DFT results

Hole carriers in PbSn₃Te₄ (Pm3̄m) was studied in HSE06 + SOC, where its thermopower at 900 K for a doping level of 1e+18 cm⁻³ equals 76 μV/K, its thermopower at 900 K for a doping level of 1e+19 cm⁻³ equals 101 μV/K, its thermopower at 900 K for a doping level of 1e+20 cm⁻³ equals 183 μV/K and its thermopower at 900 K for a doping level of 1e+21 cm⁻³ equals 89 μV/K.
Hole carriers in AgVF₆ (C2/m) was studied in HSE06 + SOC, where its thermopower at 900 K for a doping level of 1e+18 cm⁻³ equals 844 μV/K, its thermopower at 900 K for a doping level of 1e+19 cm⁻³ equals 645 μV/K, its thermopower at 900 K for a doping level of 1e+20 cm⁻³ equals 447 μV/K and its thermopower at 900 K for a doping level of 1e+21 cm⁻³ equals 252 μV/K.
Within r2SCAN + SOC, n-type carriers in BaPbSi₂O₆ (Cmcm) is found to have a thermopower at 900 K for a doping level of 1e+18 cm⁻³ of -723 μV/K, a thermopower at 900 K for a doping level of 1e+19 cm⁻³ of -524 μV/K, a thermopower at 900 K for a doping level of 1e+20 cm⁻³ of -326 μV/K and a thermopower at 900 K for a doping level of 1e+21 cm⁻³ of -126 μV/K.
N-type carriers in half-Heusler LuNiBi was studied in r2SCAN + SOC (remark: The undoped crystal's own electrons and holes change the coefficient by 10 μV/K or more up to 10¹⁹ per cm³ at 300 K, up to 10²⁰ at 600 K and up to 10²⁰ at 900 K, and the second set's often at heavier doping and lower temperature too. Those values hang on the gap, and on giving electrons and holes the same relaxation time. HSE06 gives these bands a gap of 0.09 eV), where its thermopower at 900 K for a doping level of 1e+18 cm⁻³ equals -20 μV/K, its thermopower at 900 K for a doping level of 1e+19 cm⁻³ equals -36 μV/K, its thermopower at 900 K for a doping level of 1e+20 cm⁻³ equals -161 μV/K and its thermopower at 900 K for a doping level of 1e+21 cm⁻³ equals -140 μV/K.
Hole carriers in Hg₃CdS₄ (I4̄2m) was studied in r2SCAN + SOC (remark: The undoped crystal's own electrons and holes change the coefficient by 10 μV/K or more up to 10¹⁸ per cm³ at 300 K, up to 10¹⁹ at 600 K and up to 10²⁰ at 900 K, and the second set's often at heavier doping and lower temperature too. Those values, of which some even have their sign reversed, hang on the gap, and on giving electrons and holes the same relaxation time. r2SCAN usually makes a gap too narrow. HSE06 gives these bands a gap of 0.82 eV), where its thermopower at 900 K for a doping level of 1e+18 cm⁻³ equals -81 μV/K, its thermopower at 900 K for a doping level of 1e+19 cm⁻³ equals 48 μV/K, its thermopower at 900 K for a doping level of 1e+20 cm⁻³ equals 301 μV/K and its thermopower at 900 K for a doping level of 1e+21 cm⁻³ equals 143 μV/K.
Within HSE06 + SOC, n-type carriers in ZrCuSiAs-type LaZnAsO is found to have a thermopower at 900 K for a doping level of 1e+18 cm⁻³ of -500 μV/K, a thermopower at 900 K for a doping level of 1e+19 cm⁻³ of -306 μV/K and a thermopower at 900 K for a doping level of 1e+20 cm⁻³ of -141 μV/K.
Holes in Ba(ClO3)2·H2O (C2/c) was studied in HSE06 + SOC (remark: The holes are so heavy that they may hop rather than move in bands, which the calculation assumes), where its thermopower at 900 K for a doping level of 1e+18 cm⁻³ equals 850 μV/K, its thermopower at 900 K for a doping level of 1e+19 cm⁻³ equals 651 μV/K, its thermopower at 900 K for a doping level of 1e+20 cm⁻³ equals 453 μV/K and its thermopower at 900 K for a doping level of 1e+21 cm⁻³ equals 254 μV/K.
Within HSE06 + SOC, n-type carriers in Y₆WO₁₂ (R3̄) (remark: The electrons are so heavy that they may hop rather than move in bands, which the calculation assumes) is found to have a thermopower at 900 K for a doping level of 1e+18 cm⁻³ of -791 μV/K, a thermopower at 900 K for a doping level of 1e+19 cm⁻³ of -592 μV/K, a thermopower at 900 K for a doping level of 1e+20 cm⁻³ of -394 μV/K and a thermopower at 900 K for a doping level of 1e+21 cm⁻³ of -191 μV/K.
N-type carriers in Cd₂ZnTe₂Se (Cmc2₁) was studied in r2SCAN + SOC, where its thermopower at 900 K for a doping level of 1e+18 cm⁻³ equals -355 μV/K and its thermopower at 900 K for a doping level of 1e+19 cm⁻³ equals -174 μV/K.
Within HSE06 + SOC, holes in MgGeSb2 (I-42d) is found to have a thermopower at 900 K for a doping level of 1e+18 cm⁻³ of 492 μV/K, a thermopower at 900 K for a doping level of 1e+19 cm⁻³ of 370 μV/K, a thermopower at 900 K for a doping level of 1e+20 cm⁻³ of 198 μV/K and a thermopower at 900 K for a doping level of 1e+21 cm⁻³ of 77 μV/K.
Within HSE06 + SOC, hole carriers in BeSnAsP (Cc) is found to have a thermopower at 900 K for a doping level of 1e+18 cm⁻³ of 596 μV/K, a thermopower at 900 K for a doping level of 1e+19 cm⁻³ of 401 μV/K, a thermopower at 900 K for a doping level of 1e+20 cm⁻³ of 225 μV/K and a thermopower at 900 K for a doping level of 1e+21 cm⁻³ of 98 μV/K.
Hole carriers in lanthanum silver oxysulfide (LaAgOS) (P4/nmm) was studied in r2SCAN + SOC, where its thermopower at 900 K for a doping level of 1e+18 cm⁻³ equals 711 μV/K, its thermopower at 900 K for a doping level of 1e+19 cm⁻³ equals 513 μV/K, its thermopower at 900 K for a doping level of 1e+20 cm⁻³ equals 318 μV/K and its thermopower at 900 K for a doping level of 1e+21 cm⁻³ equals 141 μV/K.
N-type carriers in MgBeSn₂As₄ (I4̄) was studied in r2SCAN + SOC (remark: The undoped crystal's own electrons and holes change the coefficient by 10 μV/K or more up to 10¹⁸ per cm³ at 900 K, and the second set's often at heavier doping and lower temperature too. Those values hang on the gap, and on giving electrons and holes the same relaxation time. r2SCAN usually makes a gap too narrow. HSE06 gives these bands a gap of 1.20 eV), where its thermopower at 900 K for a doping level of 1e+18 cm⁻³ equals -507 μV/K, its thermopower at 900 K for a doping level of 1e+19 cm⁻³ equals -364 μV/K, its thermopower at 900 K for a doping level of 1e+20 cm⁻³ equals -193 μV/K and its thermopower at 900 K for a doping level of 1e+21 cm⁻³ equals -103 μV/K.
Within r2SCAN + SOC, n-type carriers in CaZr₄O₉ (C2/m) is found to have a thermopower at 900 K for a doping level of 1e+18 cm⁻³ of -643 μV/K, a thermopower at 900 K for a doping level of 1e+19 cm⁻³ of -444 μV/K, a thermopower at 900 K for a doping level of 1e+20 cm⁻³ of -247 μV/K and a thermopower at 900 K for a doping level of 1e+21 cm⁻³ of -58 μV/K.
N-type carriers in BaBiO₂I (Cmcm) was studied in HSE06 + SOC, where its thermopower at 900 K for a doping level of 1e+18 cm⁻³ equals -708 μV/K, its thermopower at 900 K for a doping level of 1e+19 cm⁻³ equals -510 μV/K, its thermopower at 900 K for a doping level of 1e+20 cm⁻³ equals -312 μV/K and its thermopower at 900 K for a doping level of 1e+21 cm⁻³ equals -123 μV/K.
Hole carriers in Mg₂Ga₂S₅ (P3̄m1) was studied in r2SCAN + SOC, where its thermopower at 900 K for a doping level of 1e+18 cm⁻³ equals 746 μV/K, its thermopower at 900 K for a doping level of 1e+19 cm⁻³ equals 548 μV/K, its thermopower at 900 K for a doping level of 1e+20 cm⁻³ equals 350 μV/K and its thermopower at 900 K for a doping level of 1e+21 cm⁻³ equals 155 μV/K.
Within HSE06 + SOC, n-type carriers in RbSb₂ (C2/m) is found to have a thermopower at 900 K for a doping level of 1e+18 cm⁻³ of -506 μV/K, a thermopower at 900 K for a doping level of 1e+19 cm⁻³ of -474 μV/K, a thermopower at 900 K for a doping level of 1e+20 cm⁻³ of -286 μV/K and a thermopower at 900 K for a doping level of 1e+21 cm⁻³ of -124 μV/K.
Within r2SCAN + SOC, hole carriers in AgCuGa₂Se₄ (I4̄) (remark: The undoped crystal's own electrons and holes change the coefficient by 10 μV/K or more up to 10¹⁸ per cm³ at 600 K and up to 10¹⁹ at 900 K, and the second set's often at heavier doping and lower temperature too. Those values, of which some even have their sign reversed, hang on the gap, and on giving electrons and holes the same relaxation time. r2SCAN usually makes a gap too narrow. HSE06 gives these bands a gap of 1.28 eV) is found to have a thermopower at 900 K for a doping level of 1e+18 cm⁻³ of -142 μV/K, a thermopower at 900 K for a doping level of 1e+19 cm⁻³ of 442 μV/K, a thermopower at 900 K for a doping level of 1e+20 cm⁻³ of 327 μV/K and a thermopower at 900 K for a doping level of 1e+21 cm⁻³ of 162 μV/K.
Within HSE06 + SOC, n-type carriers in Y₃BiO₇ (Cmcm) is found to have a thermopower at 900 K for a doping level of 1e+18 cm⁻³ of -589 μV/K, a thermopower at 900 K for a doping level of 1e+19 cm⁻³ of -392 μV/K, a thermopower at 900 K for a doping level of 1e+20 cm⁻³ of -204 μV/K and a thermopower at 900 K for a doping level of 1e+21 cm⁻³ of -63 μV/K.
N-type carriers in NaIO₂F₂ (Cmcm) was studied in r2SCAN + SOC, where its thermopower at 900 K for a doping level of 1e+18 cm⁻³ equals -795 μV/K, its thermopower at 900 K for a doping level of 1e+19 cm⁻³ equals -596 μV/K, its thermopower at 900 K for a doping level of 1e+20 cm⁻³ equals -398 μV/K and its thermopower at 900 K for a doping level of 1e+21 cm⁻³ equals -200 μV/K.
Within r2SCAN + SOC, holes in Zn4O3S (I-42m) is found to have a thermopower at 900 K for a doping level of 1e+18 cm⁻³ of 811 μV/K, a thermopower at 900 K for a doping level of 1e+19 cm⁻³ of 619 μV/K, a thermopower at 900 K for a doping level of 1e+20 cm⁻³ of 422 μV/K and a thermopower at 900 K for a doping level of 1e+21 cm⁻³ of 229 μV/K.
Within HSE06 + SOC, n-type carriers in MgZnS₂ (R3m) is found to have a thermopower at 900 K for a doping level of 1e+18 cm⁻³ of -447 μV/K, a thermopower at 900 K for a doping level of 1e+19 cm⁻³ of -254 μV/K and a thermopower at 900 K for a doping level of 1e+20 cm⁻³ of -96 μV/K.
N-type carriers in wurtz-stannite Cu₂HgSiS₄ was studied in HSE06 + SOC, where its thermopower at 900 K for a doping level of 1e+18 cm⁻³ equals -467 μV/K, its thermopower at 900 K for a doping level of 1e+19 cm⁻³ equals -274 μV/K and its thermopower at 900 K for a doping level of 1e+20 cm⁻³ equals -120 μV/K.
Within HSE06 + SOC, electrons in IrSbAs (P21/c) is found to have a thermopower at 900 K for a doping level of 1e+18 cm⁻³ of -724 μV/K, a thermopower at 900 K for a doping level of 1e+19 cm⁻³ of -574 μV/K, a thermopower at 900 K for a doping level of 1e+20 cm⁻³ of -378 μV/K and a thermopower at 900 K for a doping level of 1e+21 cm⁻³ of -192 μV/K.